Q: What does r2SCAN with HSE06 band edges give for a vacant Sr site in ferroelectric strontium bismuth tantalate (remark: further charges may be stable)?
A: The zero phonon line (electron capture at charge -1) is 2.83 eV, the relaxation energy (electron capture at charge -1) is 1.30 eV, the mean phonon energy (electron capture at charge -1) is 52 meV, the lower bound on the Huang Rhys factor (electron capture at charge -1) is 24.8, the classical barrier to nonradiative capture (electron capture at charge -1) is 0.45 eV and the emission peak if radiative (electron capture at charge -1) is 1.53 eV.

Task: estimate the r2SCAN with HSE06 band edges result for an Y dopant on a Zr site in orthorhombic ZrO2 (zirconia) (Pca2_1, No. 29).
Answer: zero phonon line (electron capture at charge 0) 4.76 eV, relaxation energy (electron capture at charge 0) 1.07 eV, mean phonon energy (electron capture at charge 0) 55 meV, lower bound on the Huang Rhys factor (electron capture at charge 0) 19.5, classical barrier to nonradiative capture (electron capture at charge 0) 3.18 eV and emission peak if radiative (electron capture at charge 0) 3.69 eV

Task: estimate the r2SCAN with HSE06 band edges result for a vacant Sr site in brownmillerite Sr2ScGaO5 (remark: further charges may be stable).
Answer: zero phonon line (electron capture at charge -1) 3.45 eV, relaxation energy (electron capture at charge -1) 1.20 eV, mean phonon energy (electron capture at charge -1) 57 meV, lower bound on the Huang Rhys factor (electron capture at charge -1) 20.9, classical barrier to nonradiative capture (electron capture at charge -1) 1.06 eV and emission peak if radiative (electron capture at charge -1) 2.25 eV

Task: estimate the r2SCAN with HSE06 band edges result for a vacant P site in monoclinic ZnSiAsP (Cc, No. 9).
Answer: zero phonon line (hole capture at charge -1) 0.91 eV, relaxation energy (hole capture at charge -1) 0.15 eV, mean phonon energy (hole capture at charge -1) 29 meV, lower bound on the Huang Rhys factor (hole capture at charge -1) 5.2, classical barrier to nonradiative capture (hole capture at charge -1) 0.97 eV and emission peak if radiative (hole capture at charge -1) 0.76 eV

Task: estimate the HSE06 result for interstitial Cr in MgO (Fm-3m).
Answer: zero phonon line (electron capture at charge +3) 3.77 eV, relaxation energy (electron capture at charge +3) 1.80 eV, emission peak if radiative (electron capture at charge +3) 1.97 eV and emission width at 300 K (electron capture at charge +3) 0.91 eV

Task: estimate the r2SCAN+rVV10 with HSE06 band edges result for a C dopant on an As site in monoclinic Ba2Sr3As4 (P2_1/c, No. 14) (atomic position 4e: 0.0, 0.11, 0.61).
Answer: zero phonon line (hole capture at charge -1) 0.97 eV, relaxation energy (hole capture at charge -1) 0.29 eV, mean phonon energy (hole capture at charge -1) 25 meV, lower bound on the Huang Rhys factor (hole capture at charge -1) 11.9, classical barrier to nonradiative capture (hole capture at charge -1) 0.39 eV and emission peak if radiative (hole capture at charge -1) 0.68 eV

Task: estimate the r2SCAN with HSE06 band edges result for Sc vacancy in LiScO2 (I41/amd) (remark: further charges may be stable).
Answer: zero phonon line (electron capture at charge -2) 4.01 eV, relaxation energy (electron capture at charge -2) 1.42 eV, mean phonon energy (electron capture at charge -2) 58 meV, lower bound on the Huang Rhys factor (electron capture at charge -2) 24.5, classical barrier to nonradiative capture (electron capture at charge -2) 1.19 eV and emission peak if radiative (electron capture at charge -2) 2.59 eV

Q: What does r2SCAN with HSE06 band edges give for Fe vacancy in FeAl3 (P42/mnm)?
A: The zero phonon line (hole capture at charge -1) is 0.35 eV, the relaxation energy (hole capture at charge -1) is 0.06 eV, the emission peak if radiative (hole capture at charge -1) is 0.28 eV and the emission width at 300 K (hole capture at charge -1) is 0.13 eV.